Calculated properties

[PBEsol] LaCuAuGe2 (space group I-4m2, tetragonal): density of states within about 0.2 eV of the Fermi level = 0.267 states/eV per atom, shear modulus (Hill average) = 42.06 GPa, Young's modulus (Hill average) = 111.5 GPa, elastic constant C11 = 174.2 GPa, elastic constant C12 = 54.09 GPa, elastic constant C13 = 82.74 GPa
[BLYP] NiSi (space group Imma, orthorhombic), on the lattice of NiAl: density of states within about 0.2 eV of the Fermi level = 0.594 states/eV per atom, mean Fermi velocity = 4.373 10⁵ m/s
[HSE06] Li2Ti4O9 (space group P2_1/m, monoclinic): computed band gap = 4.88 eV
[r2SCAN] Pd3ScS4 (space group Pm-3n, cubic): mean Bader charge (Pd) = 0.31 e, mean Bader charge (Sc) = 1.89 e, mean Bader charge (S) = -0.71 e